First-principles data

SnSbAs in Imm2; r²SCAN+rVV10; average volume of tin atoms by Bader partitioning: 24.2 Å^3; average volume of antimony atoms by Bader partitioning: 28.6 Å^3; average volume of arsenic atoms by Bader partitioning: 26.2 Å^3
Zn₆RhMg in P6/mmm; r²SCAN; average volume of magnesium atoms by Bader partitioning: 5.8 Å^3; average volume of rhodium atoms by Bader partitioning: 20.1 Å^3; average volume of zinc atoms by Bader partitioning: 15.4 Å^3
Al₅Ag₂Ba in Immm; r²SCAN; average volume of barium atoms by Bader partitioning: 25.9 Å^3; average volume of silver atoms by Bader partitioning: 29.4 Å^3; average volume of aluminum atoms by Bader partitioning: 16.2 Å^3
Rh₄Y₅Si₁₀ in P4/mbm; r²SCAN; average volume of yttrium atoms by Bader partitioning: 14.7 Å^3; average volume of rhodium atoms by Bader partitioning: 20.7 Å^3; average volume of silicon atoms by Bader partitioning: 18.1 Å^3
Au₂Sr₂Ba in P2₁/m; r²SCAN; average volume of barium atoms by Bader partitioning: 34.7 Å^3; average volume of strontium atoms by Bader partitioning: 25.4 Å^3; average volume of gold atoms by Bader partitioning: 47.8 Å^3
Sr3Ge2As4 in P21/c; r²SCAN+rVV10; average volume of strontium atoms by Bader partitioning: 20.1 Å^3; average volume of germanium atoms by Bader partitioning: 19.1 Å^3; average volume of arsenic atoms by Bader partitioning: 36.5 Å^3
C12H17Cl3N2Pd in P-1; r²SCAN+rVV10; average volume of nitrogen atoms by Bader partitioning: 9.6 Å^3; average volume of hydrogen atoms by Bader partitioning: 6.2 Å^3; average volume of palladium atoms by Bader partitioning: 18.4 Å^3; average volume of carbon atoms by Bader partitioning: 9.5 Å^3; average volume of chlorine atoms by Bader partitioning: 31.5 Å^3
InAgSr₂ in Fm3̄m; r²SCAN; average volume of strontium atoms by Bader partitioning: 21.8 Å^3; average volume of silver atoms by Bader partitioning: 38.1 Å^3; average volume of indium atoms by Bader partitioning: 45.4 Å^3
Mg4NiRh5 in P4/mmm; r²SCAN; average volume of magnesium atoms by Bader partitioning: 5.1 Å^3; average volume of nickel atoms by Bader partitioning: 10.9 Å^3; average volume of rhodium atoms by Bader partitioning: 22.4 Å^3
SnHgBaSe₄ in Ama2; r²SCAN+rVV10; average volume of barium atoms by Bader partitioning: 27.9 Å^3; average volume of mercury atoms by Bader partitioning: 26.1 Å^3; average volume of tin atoms by Bader partitioning: 20.1 Å^3; average volume of selenium atoms by Bader partitioning: 35.3 Å^3
Sn₂Sb₂Te₅ in P3̄m1; r²SCAN+rVV10; average volume of tin atoms by Bader partitioning: 26.5 Å^3; average volume of antimony atoms by Bader partitioning: 26.4 Å^3; average volume of tellurium atoms by Bader partitioning: 37.5 Å^3
ZnMn₄Hf₅ in P4/mmm; r²SCAN; average volume of hafnium atoms by Bader partitioning: 15.8 Å^3; average volume of manganese atoms by Bader partitioning: 18.3 Å^3; average volume of zinc atoms by Bader partitioning: 18.9 Å^3